CaPb2F6 [P-3m1] was studied in r²SCAN, where its ρ equals 6.54 g cm⁻³, its energy above the convex hull of competing phases equals 19 meV per atom and its cohesion energy equals 4.54 eV per atom.
TlLaSe2 [P63/mmc] was studied in r2SCAN+rVV10, where its volume equals 31.7 Å^3/atom.